{"formula": "ThSbTe", "sg": "P4/nmm", "xc": "rev-vdW-DF2", "total spin moment [μB per formula unit]": 0.00}
{"formula": "Na2ZnGeO4", "sg": "I-4", "xc": "r2SCAN meta-GGA", "total spin moment [μB per formula unit]": 0.00}